First-principles data

DFT (PBEsol) predicts that monoclinic Cd3MgTe6Zn2 (Cm) has a conventional cell volume of 766.4 Å³ and a number of formula units Z of 2.